First-principles data

crystal	space group	case	method	remark	result	experiment
Ni₃Fe	I4/mmm, #139	-	DFT-PBEsol	-	elastic modulus C13 180.2 GPa; elastic modulus C33 312.3 GPa; elastic modulus C44 147.9 GPa; largest atomic spin magnetic moment 2.781 μB; ν (Hill average) 0.294; longitudinal wave velocity of the polycrystalline aggregate 6.355 km/s	Ni3Fe (Pm-3m): ordered moment = 3 μB (for Fe, ordered alloy, approximate value, neutron scattering)
divanadium trioxide	C2/c, #15	neutral oxygen vacancy, Wyckoff position 8f (0.15, 0.4, 0.76), in the O-rich limit	r²SCAN+U	-	change in total magnetization 2 μB	-
Zr₃Pd₄P₄	I-42m, #121	-	DFT-HSE06	-	calculated energy gap 0.00 eV	-
corundum (aluminum(III) oxide)	-	hafnium–nitrogen complex (Hf_Al–N_O)	DFT-HSE06	Hf_Al–N_O(+4) may not be converged	net spin magnetic moment m_s at defect charge +4 0 μB	-
Ca₄YAu₅	P4/mmm, #123	-	DFT-r2SCAN	-	CIELAB lightness L* 72; a* value 22; CIE b* 4; colour coordinate C* (CIELAB) 22	-
TlCeAuSe₃	Cmcm, #63	-	r²SCAN+rVV10	-	mean atoms-in-molecules (AIM) charge on Tl 0.61 e; mean atoms-in-molecules (AIM) charge on Ce 1.81 e; mean atoms-in-molecules (AIM) charge on Au -0.16 e; mean atoms-in-molecules (AIM) charge on Se -0.75 e	-
RbLi₂NbS₄	I-42m, #121	-	r²SCAN+rVV10	-	in-plane electron effective mass m*_ab 2.6 m_0; electron mass parallel to the c-axis 1.0 m_0	-
ZrPdSi₃	P2/m, #10	-	DFT-r2SCAN	-	CIELAB lightness L* 78; a* value -1; CIE b* 3; colour coordinate C* (CIELAB) 3	-
NaW₂O₅(AsO₄)	P2₁2₁2₁, #19	-	DFT-r2SCAN	-	rate of change of the band gap with pressure 8.3 meV/GPa; calculated change in band gap per unit volumetric strain -0.40 eV; calculated V(∂E_g^dir/∂V) -0.40 eV; hydrostatic bulk modulus 48.5 GPa	-
B-Ta2O5	C2/c	-1.5% uniaxial strain along [100]	evGW@r²SCAN	-	calculated energy gap 5.41 eV	Ta2O5 (phase not stated): band gap = 4.0 eV (n-type)
beta-niobium(V) oxynitride	-	cobalt dopant on a niobium site	r²SCAN with HSE06 band edges	further charges may be stable	transition level ε(−3/−2) measured from the VBM 1.96 eV; transition level ε(−3/−2) measured down from the CBM 0.81 eV	-
PtSeS	R-3m	-	r²SCAN+rVV10	-	energy separation between the two highest valence bands 0.62 eV	-